BaLaMnN₄ (No. 11) was studied in r²SCAN, where its formation enthalpy equals -0.92 eV/atom. Within rev-vdW-DF2, CdCuMg₂O₄ (No. 25) is found to have a formation enthalpy of -1.58 eV/atom. Nb3V3Si2 (R32) was studied in r²SCAN, where its formation enthalpy equals -0.41 eV/atom. Within r²SCAN, Fr₃(HSeO₄)(SeO₄) (No. 8) is found to have a formation enthalpy of -1.35 eV/atom.